Crystal, Symmetry, Method, Average atomic basin volume of cobalt from Bader analysis [Å³], Average atomic basin volume of iron from Bader analysis [Å³], Average atomic basin volume of germanium from Bader analysis [Å³], Average atomic basin volume of oxygen from Bader analysis [Å³]
CoFeGe2O6, C2/c, r2SCAN+U, 9.4, 9.2, 7.9, 13.0